DFT results

Q: What does derived from AMSET without the carriers' screening of phonons (r2SCAN's bands fitted to HSE06's, with spin-orbit coupling), and from the phonons' Boltzmann equation (r2SCAN) give for β-iron disilicide?
A: The peak figure of merit with holes at 600 K for the lattice scaled from 300 K is 0.168.